1. NdSmGeI$_2$ in P3m1, No. 156: r2SCAN+rVV10 m$_e$* 0.30 m₀
2. KIrSe$_2$ in R$\bar{3}$m, No. 166: DFT-LDA m$_e$* 0.29 m₀
3. Sr5N2Se2 in C2/m, at 6 GPa: r²SCAN m$_e$* 0.30 m₀
4. Ca2GaSbO6 in P21/c: r²SCAN m$_e$* 0.47 m₀
5. La$_2$YIn$_3$S$_6$ in C2/m, No. 12, +2.25% biaxial strain in the (010) plane, other dimensions held: WC m$_e$* 0.96 m₀
6. C$_{18}$H$_{12}$P$_4$ in P$\bar{1}$, No. 2: DFT-LDA (remark: doubtful) m$_e$* 1.51 m₀
7. KAg$_3$CdC$_6$N$_6$ in P312, No. 149, +0.5% biaxial strain in the (0001) plane: r²SCAN m$_e$* 0.58 m₀
8. Mn$_3$Fe$_2$Sb(PO$_4$)$_6$ in P1, No. 1: r2SCAN+U m$_e$* 1.50 m₀
9. Tl$_2$Sn$_2$Si$_2$O$_7$ in P$\bar{3}$m1, No. 164: r²SCAN m$_e$* 0.48 m₀
10. scandium tantalate in Pnc2, No. 30: GGA-PBEsol m$_e$* 1.38 m₀
11. gallium(II) sulfide in C2/m, No. 12: GLLB-SC m$_e$* 0.35 m₀
12. InAl5As3Sb3 in P3m1: GGA-PBEsol m$_e$* 0.07 m₀